Task: estimate the PBEsol with spin–orbit coupling result for Hf2N (space group P-3m1).
Answer: superconducting energy gap 0.49 meV, relative width of the superconducting gap distribution 56 %, London magnetic penetration depth 60 nm, coherence length in the superconducting state 87 nm, electronic heat capacity coefficient renormalised by electron-phonon coupling 10 mJ/(K² mol of formula units) and electronic density of states N(E_F) for both spin directions 0.91 per eV per atom

Q: What does PBEsol with spin–orbit coupling give for Ca4Ir7Sb6 (space group Im-3m)?
A: The superconducting energy gap is 0.029 meV, the London magnetic penetration depth is 120 nm, the coherence length in the superconducting state is 1200 nm, the electronic heat capacity coefficient renormalised by electron-phonon coupling is 27 mJ/(K² mol of formula units), the electronic density of states N(E_F) for both spin directions is 0.49 per eV per atom and the plasma frequency is 1.9 eV.